Calculated properties

compound  symmetry  theory  result
La$_{4}$SI$_{5}$  C2/m, monoclinic  r2SCAN+rVV10  plasma frequency ω$_{p}$ 1.56 eV; rms band velocity at the Fermi level 3.28 ×10⁵ m/s; resistivity–mean free path product (ρλ) 81.1 ×10⁻¹⁶ Ω m²; minimum plasma frequency 0.39 eV; maximum Drude plasma frequency 2.56 eV; best-axis ρλ 35.1 ×10⁻¹⁶ Ω m²
Y6Au5Zn  Cmmm  r²SCAN  plasma frequency ω$_{p}$ 3.88 eV; rms band velocity at the Fermi level 5.01 ×10⁵ m/s; resistivity–mean free path product (ρλ) 17.6 ×10⁻¹⁶ Ω m²; minimum plasma frequency 3.79 eV; maximum Drude plasma frequency 4.00 eV; best-axis ρλ 17.2 ×10⁻¹⁶ Ω m²
MgAg4Ga3  C2/m  r²SCAN  plasma frequency ω$_{p}$ 7.74 eV; rms band velocity at the Fermi level 11.9 ×10⁵ m/s; resistivity–mean free path product (ρλ) 10.0 ×10⁻¹⁶ Ω m²; minimum plasma frequency 7.56 eV; maximum Drude plasma frequency 7.84 eV; best-axis ρλ 9.71 ×10⁻¹⁶ Ω m²
Mg$_{2}$CuGe  P2$_{1}$/m, monoclinic  r²SCAN  plasma frequency ω$_{p}$ 5.06 eV; rms band velocity at the Fermi level 7.60 ×10⁵ m/s; resistivity–mean free path product (ρλ) 15.9 ×10⁻¹⁶ Ω m²; minimum plasma frequency 3.43 eV; maximum Drude plasma frequency 5.80 eV; best-axis ρλ 12.9 ×10⁻¹⁶ Ω m²
Ca$_{5}$Pd$_{2}$Ag  I4/mcm, tetragonal  r²SCAN  plasma frequency ω$_{p}$ 2.82 eV; rms band velocity at the Fermi level 3.57 ×10⁵ m/s; resistivity–mean free path product (ρλ) 24.2 ×10⁻¹⁶ Ω m²; minimum plasma frequency 2.75 eV; maximum Drude plasma frequency 2.86 eV; best-axis ρλ 24.1 ×10⁻¹⁶ Ω m²
Sn$_{3}$Bi  Fm-3m, cubic  r2SCAN+rVV10  plasma frequency ω$_{p}$ 10.36 eV; rms band velocity at the Fermi level 14.4 ×10⁵ m/s; resistivity–mean free path product (ρλ) 6.76 ×10⁻¹⁶ Ω m²
ScHf$_{2}$Cu$_{4}$Ge$_{4}$  Immm, orthorhombic  r²SCAN  plasma frequency ω$_{p}$ 3.50 eV; rms band velocity at the Fermi level 5.05 ×10⁵ m/s; resistivity–mean free path product (ρλ) 21.7 ×10⁻¹⁶ Ω m²; minimum plasma frequency 2.74 eV; maximum Drude plasma frequency 4.15 eV; best-axis ρλ 14.3 ×10⁻¹⁶ Ω m²
MnFeNi$_{6}$  P4/mmm, tetragonal  r²SCAN  plasma frequency ω$_{p}$ 5.93 eV; rms band velocity at the Fermi level 5.90 ×10⁵ m/s; resistivity–mean free path product (ρλ) 10.3 ×10⁻¹⁶ Ω m²; minimum plasma frequency 5.87 eV; maximum Drude plasma frequency 6.04 eV; best-axis ρλ 10.2 ×10⁻¹⁶ Ω m²
Y$_{2}$AgZn$_{4}$Ga$_{3}$  P-4m2, tetragonal  r²SCAN  plasma frequency ω$_{p}$ 5.04 eV; rms band velocity at the Fermi level 7.62 ×10⁵ m/s; resistivity–mean free path product (ρλ) 15.8 ×10⁻¹⁶ Ω m²; minimum plasma frequency 4.77 eV; maximum Drude plasma frequency 5.17 eV; best-axis ρλ 14.8 ×10⁻¹⁶ Ω m²
TbAuGe  P6$_{3}$mc, hexagonal  r²SCAN  plasma frequency ω$_{p}$ 1.23 eV; rms band velocity at the Fermi level 2.96 ×10⁵ m/s; resistivity–mean free path product (ρλ) 140 ×10⁻¹⁶ Ω m²; minimum plasma frequency 0.80 eV; maximum Drude plasma frequency 1.39 eV; best-axis ρλ 111 ×10⁻¹⁶ Ω m²
Mg$_{4}$NiCu  P6$_{2}$22, hexagonal  r²SCAN  plasma frequency ω$_{p}$ 4.31 eV; rms band velocity at the Fermi level 5.59 ×10⁵ m/s; resistivity–mean free path product (ρλ) 15.9 ×10⁻¹⁶ Ω m²; minimum plasma frequency 4.04 eV; maximum Drude plasma frequency 4.79 eV; best-axis ρλ 13.7 ×10⁻¹⁶ Ω m²
Ba8CuN2  C2/m  r2SCAN+rVV10  plasma frequency ω$_{p}$ 1.31 eV; rms band velocity at the Fermi level 2.37 ×10⁵ m/s; resistivity–mean free path product (ρλ) 74.2 ×10⁻¹⁶ Ω m²; minimum plasma frequency 1.15 eV; maximum Drude plasma frequency 1.59 eV; best-axis ρλ 55.5 ×10⁻¹⁶ Ω m²
Ni$_{5}$IrTe$_{12}$  C2/m, monoclinic  r2SCAN+rVV10  plasma frequency ω$_{p}$ 2.62 eV; rms band velocity at the Fermi level 3.56 ×10⁵ m/s; resistivity–mean free path product (ρλ) 29.4 ×10⁻¹⁶ Ω m²; minimum plasma frequency 2.12 eV; maximum Drude plasma frequency 2.90 eV; best-axis ρλ 25.3 ×10⁻¹⁶ Ω m²
Rh9PdPt2  P4/mmm  r²SCAN  plasma frequency ω$_{p}$ 7.38 eV; rms band velocity at the Fermi level 4.49 ×10⁵ m/s; resistivity–mean free path product (ρλ) 4.46 ×10⁻¹⁶ Ω m²; minimum plasma frequency 7.05 eV; maximum Drude plasma frequency 7.54 eV; best-axis ρλ 4.25 ×10⁻¹⁶ Ω m²
ordered Hf$_{0.5}$Zr$_{0.5}$Pt  Amm2, orthorhombic  r²SCAN  plasma frequency ω$_{p}$ 3.85 eV; rms band velocity at the Fermi level 5.35 ×10⁵ m/s; resistivity–mean free path product (ρλ) 18.5 ×10⁻¹⁶ Ω m²; minimum plasma frequency 3.29 eV; maximum Drude plasma frequency 4.62 eV; best-axis ρλ 13.4 ×10⁻¹⁶ Ω m²
AgCdMnCl$_{6}$  P-31c, trigonal  r2SCAN+U  plasma frequency ω$_{p}$ 1.06 eV; rms band velocity at the Fermi level 2.08 ×10⁵ m/s; resistivity–mean free path product (ρλ) 94.9 ×10⁻¹⁶ Ω m²; minimum plasma frequency 0.96 eV; maximum Drude plasma frequency 1.24 eV; best-axis ρλ 72.3 ×10⁻¹⁶ Ω m²
CaCoRuAs2  I-4m2  r²SCAN  plasma frequency ω$_{p}$ 3.78 eV; rms band velocity at the Fermi level 4.86 ×10⁵ m/s; resistivity–mean free path product (ρλ) 17.4 ×10⁻¹⁶ Ω m²; minimum plasma frequency 3.74 eV; maximum Drude plasma frequency 3.80 eV; best-axis ρλ 17.1 ×10⁻¹⁶ Ω m²
Sr2PtAlO6  P-1  r²SCAN  plasma frequency ω$_{p}$ 2.31 eV; rms band velocity at the Fermi level 2.16 ×10⁵ m/s; resistivity–mean free path product (ρλ) 20.2 ×10⁻¹⁶ Ω m²; minimum plasma frequency 2.27 eV; maximum Drude plasma frequency 2.35 eV; best-axis ρλ 19.5 ×10⁻¹⁶ Ω m²
Ca2Pt3AgZn4  P-4m2  r²SCAN  plasma frequency ω$_{p}$ 4.61 eV; rms band velocity at the Fermi level 6.66 ×10⁵ m/s; resistivity–mean free path product (ρλ) 16.3 ×10⁻¹⁶ Ω m²; minimum plasma frequency 4.56 eV; maximum Drude plasma frequency 4.71 eV; best-axis ρλ 16.2 ×10⁻¹⁶ Ω m²
Ti$_{2}$TaB$_{6}$  P6/mmm, hexagonal  r²SCAN  plasma frequency ω$_{p}$ 6.41 eV; rms band velocity at the Fermi level 7.90 ×10⁵ m/s; resistivity–mean free path product (ρλ) 9.68 ×10⁻¹⁶ Ω m²; minimum plasma frequency 6.38 eV; maximum Drude plasma frequency 6.47 eV; best-axis ρλ 9.45 ×10⁻¹⁶ Ω m²
Li$_{2}$CuAl$_{2}$  R-3m, rhombohedral  r²SCAN  plasma frequency ω$_{p}$ 6.45 eV; rms band velocity at the Fermi level 11.6 ×10⁵ m/s; resistivity–mean free path product (ρλ) 13.9 ×10⁻¹⁶ Ω m²; minimum plasma frequency 5.83 eV; maximum Drude plasma frequency 6.74 eV; best-axis ρλ 12.7 ×10⁻¹⁶ Ω m²
Sr$_{3}$Ni$_{2}$Ge$_{3}$  Cmcm, orthorhombic  r²SCAN  plasma frequency ω$_{p}$ 3.18 eV; rms band velocity at the Fermi level 3.54 ×10⁵ m/s; resistivity–mean free path product (ρλ) 19.4 ×10⁻¹⁶ Ω m²; minimum plasma frequency 1.75 eV; maximum Drude plasma frequency 4.27 eV; best-axis ρλ 10.9 ×10⁻¹⁶ Ω m²
Hf$_{3}$NiRh$_{2}$Al$_{3}$  P-62m, hexagonal  r²SCAN  plasma frequency ω$_{p}$ 3.28 eV; rms band velocity at the Fermi level 3.32 ×10⁵ m/s; resistivity–mean free path product (ρλ) 18.5 ×10⁻¹⁶ Ω m²; minimum plasma frequency 1.90 eV; maximum Drude plasma frequency 5.00 eV; best-axis ρλ 8.67 ×10⁻¹⁶ Ω m²
Mn$_{3}$Ni$_{3}$Sn$_{2}$  R3m, rhombohedral  r²SCAN  plasma frequency ω$_{p}$ 3.29 eV; rms band velocity at the Fermi level 3.53 ×10⁵ m/s; resistivity–mean free path product (ρλ) 18.0 ×10⁻¹⁶ Ω m²; minimum plasma frequency 2.63 eV; maximum Drude plasma frequency 3.58 eV; best-axis ρλ 15.1 ×10⁻¹⁶ Ω m²
Y4Pd2In5  P2/m  r²SCAN  plasma frequency ω$_{p}$ 3.79 eV; rms band velocity at the Fermi level 4.91 ×10⁵ m/s; resistivity–mean free path product (ρλ) 18.6 ×10⁻¹⁶ Ω m²; minimum plasma frequency 2.95 eV; maximum Drude plasma frequency 4.88 eV; best-axis ρλ 11.6 ×10⁻¹⁶ Ω m²
CeNiZn  P-62m, hexagonal  r²SCAN  plasma frequency ω$_{p}$ 2.73 eV; rms band velocity at the Fermi level 2.21 ×10⁵ m/s; resistivity–mean free path product (ρλ) 16.5 ×10⁻¹⁶ Ω m²; minimum plasma frequency 2.25 eV; maximum Drude plasma frequency 3.50 eV; best-axis ρλ 9.67 ×10⁻¹⁶ Ω m²
Sc$_{5}$Hf$_{3}$N$_{8}$  R-3m, rhombohedral  r²SCAN  plasma frequency ω$_{p}$ 6.22 eV; rms band velocity at the Fermi level 9.71 ×10⁵ m/s; resistivity–mean free path product (ρλ) 12.5 ×10⁻¹⁶ Ω m²; minimum plasma frequency 6.22 eV; maximum Drude plasma frequency 6.22 eV; best-axis ρλ 12.5 ×10⁻¹⁶ Ω m²
UNb$_{2}$O$_{7}$  Cmcm, orthorhombic  r2SCAN+U  plasma frequency ω$_{p}$ 0.26 eV; rms band velocity at the Fermi level 1.42 ×10⁵ m/s; minimum plasma frequency 0.01 eV; maximum Drude plasma frequency 0.33 eV; best-axis ρλ 732 ×10⁻¹⁶ Ω m²; spin polarization of the current 72 %
Y$_{3}$Au$_{4}$Ge$_{2}$  C2/m, monoclinic  r²SCAN  plasma frequency ω$_{p}$ 2.97 eV; rms band velocity at the Fermi level 5.17 ×10⁵ m/s; resistivity–mean free path product (ρλ) 32.3 ×10⁻¹⁶ Ω m²; minimum plasma frequency 2.48 eV; maximum Drude plasma frequency 3.37 eV; best-axis ρλ 26.1 ×10⁻¹⁶ Ω m²
Ca$_{2}$NiN$_{2}$  C2/m, monoclinic  r²SCAN  plasma frequency ω$_{p}$ 0.33 eV; rms band velocity at the Fermi level 1.15 ×10⁵ m/s; resistivity–mean free path product (ρλ) 564 ×10⁻¹⁶ Ω m²; minimum plasma frequency 0.28 eV; maximum Drude plasma frequency 0.38 eV; best-axis ρλ 449 ×10⁻¹⁶ Ω m²
Ta$_{2}$RhC  R-3m, rhombohedral  r²SCAN  plasma frequency ω$_{p}$ 4.46 eV; rms band velocity at the Fermi level 4.91 ×10⁵ m/s; resistivity–mean free path product (ρλ) 13.3 ×10⁻¹⁶ Ω m²; minimum plasma frequency 2.61 eV; maximum Drude plasma frequency 5.14 eV; best-axis ρλ 10.2 ×10⁻¹⁶ Ω m²
CaZr$_{2}$Pd$_{9}$  P4/mmm, tetragonal  r²SCAN  plasma frequency ω$_{p}$ 3.60 eV; rms band velocity at the Fermi level 5.60 ×10⁵ m/s; resistivity–mean free path product (ρλ) 22.9 ×10⁻¹⁶ Ω m²; minimum plasma frequency 3.52 eV; maximum Drude plasma frequency 3.63 eV; best-axis ρλ 21.7 ×10⁻¹⁶ Ω m²